OFR2 run on MgGeSbAs in Ama2, ordered C2 structure with 58% unlike-atom pairs (remark: doubtful: it includes the strain energy of another functional's geometry) finished: energy relative to the I212121 ordering = 53.99 meV/atom